Computed values

compound; symmetry; system; theory; remark; result
orthorhombic AuIn4Sb5; No. 44; on the lattice of In4GaSb5; r²SCAN; without LO-TO splitting; highest optical phonon frequency at Γ 171 cm^-1
orthorhombic NiGe2; No. 58; -; r²SCAN; -; distance between the nearest nickel and germanium atoms 2.39 Å
Rb3K2CuSb2; R-3m; -; r2SCAN+rVV10; -; atomic volume 36.7 A^3/atom
amorphous C65Si17N11H7 at 2.891 g/cm³; -; -; r2SCAN+rVV10; "a learned potential made the glass; the alloy has partly unmixed"; "minimum thermal conductivity at 300 K (Cahill-Pohl model) 1.8 W/m-K; Cahill-Pohl minimum thermal conductivity at high temperature 3.6 W/m-K; P-wave velocity VP 12.0 km/s; shear wave velocity 7.03 km/s"
AgIn3Sb2Te2; P-4m2; -; r2SCAN+rVV10; -; "phonon mean free path at 50% cumulative lattice thermal conductivity at 300 K (BTE, r2SCAN) 42.6 nm; four-phonon scattering fraction for heat-carrying modes at 300 K from the Boltzmann transport equation with r2SCAN 28.5 %; relative increase in κph at T = 300 K with all elements monoisotopic (r²SCAN including dispersion forces) 0.34 %"
amorphous Ge35S65; -; -; r2SCAN+rVV10; a learned potential made the glass; "electronic dielectric constant 4.78; static dielectric constant 7.24"
tetragonal ZnPd3Ba2Sb4; No. 115; -; r2SCAN+rVV10; -; atomic volume 24.4 A^3/atom
K3Bi3Te2SSe3; Cm; -; PBEsol; -; "G_VRH 18.19 GPa; isotropic Young's modulus in the Voigt–Reuss–Hill (VRH) scheme 45.78 GPa; highest Γ-point phonon frequency of the simulation cell 193.9 cm^-1; ΔE_mix vs. R3m KBiSSe and R3m KBiTeSe 15.39 meV per atom; Poisson's ratio (Voigt–Reuss–Hill average) 0.259; longitudinal wave velocity of the polycrystalline aggregate 3.157 km/s"
Ag3PS4(100)/NaYS2(0001) interface; -; -; r2SCAN+rVV10 with HSE06 band edges; -; "VBM of Ag3PS4 relative to NaYS2 0.594 eV; CBM of Ag3PS4 relative to NaYS2 -0.291 eV"
SrCaAg; Pnma; -; r²SCAN; -; "Sr-site Vzz 2.25 ×10²¹ V/m²; asymmetry parameter of the electric field gradient at Sr 0.01; magnitude of CQ(Sr) 16.6 MHz; max. NQR freq. (Sr) 2.77 MHz; Ca-site Vzz 0.76 ×10²¹ V/m²; asymmetry parameter of the electric field gradient at Ca 0.43"
I4/mmm SrGa4(112) on P-3m1 HfSe2(0001); -; -; r2SCAN+rVV10 with HSE06 band edges; this method failed a lab check: a barrier's change between two metals on one substrate; "electron barrier height 0.18 eV; hole barrier height 0.82 eV"
orthorhombic ordered Zr0.5Ti0.5Si2; No. 38; -; r²SCAN; -; "ωp 2.82 eV; root-mean-square Fermi velocity 4.95 ×10⁵ m/s; ρλ 31.6 ×10⁻¹⁶ Ω m²; minimum plasma frequency 1.99 eV; ħω_p (max) 3.41 eV; ρ × λ (best axis) 22.1 ×10⁻¹⁶ Ω m²"
P4/nmm AcOBr(001) on P-4m2 AlInAs2(001) [zincblende (100)]; -; -; r2SCAN+rVV10; -; "W_sep 0.404 J/m^2; minimum interfacial distance 3.09 Å; interface dipole (ID) -0.179 eV"
Sr0.5Ca0.5ZrO3/BaZr0.25Sn0.75O3 heterostructure (substrate: BaZr0.25Sn0.75O3(001)); -; -; a dielectric-dependent hybrid+SOC; this method failed a lab check: barrier for electrons; CBM of BaZr0.25Sn0.75O3 relative to Sr0.5Ca0.5ZrO3 -1.289 eV
tetragonal MoIn2O6; No. 121; -; MACE-MPA-0 (machine-learned potential); -; bulk modulus B 123 GPa
triclinic C12H8F12I2N2; No. 2; -; HSE06; -; calculated VBM–CBM gap 5.37 eV